DFT results

Within DFT (LDA), α-Ti (space group P63/mmc) is found to have a unit-cell volume of 32.23 Å³, a number of atoms in the cell of 2 and a volume per atom of 16.12 Å³. Within EAM (force field), CoCuAl$_{5}$ (space group R3m) (remark: doubtful: it relaxed to a cell whose proportions differ from the given one's by over 8%) is found to have a unit cell volume (hexagonal axes) of 318.2 Å³ and a number of formula units Z of 3. Within r2SCAN+rVV10, RbY3Ag2Te6 (space group C2/m) is found to have a volume of the conventional unit cell (24 atoms) of 835.7 Å³. Nb$_{4}$FeGeSi$_{2}$ (space group I4/mcm) was studied in DFT-PBE, where its conventional cell volume equals 498.9 Å³, its number of atoms in the cell equals 32 and its volume per atom equals 15.59 Å³. KMgAlF$_{6}$ (space group F$\bar{4}$3m) was studied in DFT-PBE, where its cell volume V (Z = 4) equals 467.3 Å³ and its volume per atom equals 12.98 Å³. Within DFT-r2SCAN, monoclinic CuMgOF2 (space group #9) is found to have a unit cell volume of 215.4 Å³, a number of atoms in the cell of 20 and a volume per atom of 10.77 Å³. orthorhombic LaTiO3 (space group Pnma) was studied in DFT-r2SCAN, where its volume of the conventional unit cell (Z = 4) equals 246.3 Å³. Within DFT (LDA), ZrCo$_{6}$Ge$_{6}$ (space group P6/mmm) is found to have a cell volume (Z = 1) of 163.1 Å³.